Ti$_{2}$AgS$_{4}$ [Fd$\bar{3}$m] | r2SCAN | convex hull distance ΔE$_{hull}$ 23 meV/atom | E$_{coh}$ per atom 4.70 eV/atom | DOS(E$_{F}$) 0.38 per eV per atom | Sommerfeld constant without mass enhancement 6.30 mJ/(mol K²) | calculated density 4.02 g/cm³
GaAu$_{6}$Zr [C2/m] | r2SCAN | convex hull distance ΔE$_{hull}$ 64 meV/atom | E$_{coh}$ per atom 3.92 eV/atom | DOS(E$_{F}$) 0.23 per eV per atom | Sommerfeld constant without mass enhancement 4.40 mJ/(mol K²) | calculated density 15.73 g/cm³ | E$_{form}$ (SOC) -0.299 eV/atom
AgSr$_{2}$Ge$_{3}$ [Fmmm] | r2SCAN | convex hull distance ΔE$_{hull}$ 0.0 meV/atom | E$_{coh}$ per atom 3.62 eV/atom | DOS(E$_{F}$) 0.14 per eV per atom | Sommerfeld constant without mass enhancement 1.98 mJ/(mol K²) | calculated density 5.49 g/cm³
Tl$_{4}$CsSb$_{2}$ [Cmmm] | r2SCAN+rVV10 | convex hull distance ΔE$_{hull}$ 29 meV/atom | E$_{coh}$ per atom 2.43 eV/atom | DOS(E$_{F}$) 0.31 per eV per atom | Sommerfeld constant without mass enhancement 5.11 mJ/(mol K²) | calculated density 8.13 g/cm³ | E$_{form}$ (SOC) -0.159 eV/atom